Computed values

Formula & Space group & Functional & Result \\
\hline
Zr2Mn3Ga & R-3m & r2SCAN meta-GGA & plasma frequency 2.00 eV; rms Fermi velocity 1.91 ×10⁵ m/s; resistivity times mean free path 25.1 ×10⁻¹⁶ Ω m² \\
Ti2MoAu & P4/mmm & r2SCAN meta-GGA & nearest neighbours (Ti–Mo) 2.70 Å; nearest neighbours (Ti–Au) 2.83 Å \\
F$_6$KNa$_2$Tl & No. 146 & r2SCAN meta-GGA & calculated least direct gap 4.20 eV; calculated band gap with spin-orbit coupling 4.14 eV \\
AgGaScSn & No. 47 & r2SCAN meta-GGA & volume 19.5 Å³/atom \\